DFT results

| Formula | Symmetry | Method | Heat capacity C$_{v}$ at 50 K [J/(mol K)] | Heat capacity C$_{v}$ at 100 K [J/(mol K)] | Heat capacity C$_{v}$ at 200 K [J/(mol K)] | Heat capacity C$_{v}$ at 298 K [J/(mol K)] | Heat capacity C$_{v}$ at 600 K [J/(mol K)] | Heat capacity C$_{v}$ at 1000 K [J/(mol K)] |
|---|---|---|---|---|---|---|---|---|
| Y$_{2}$Pd$_{2}$O$_{7}$ | Fd-3m, cubic | r2SCAN | 22 | 74 | 157 | 206 | 253 | 266 |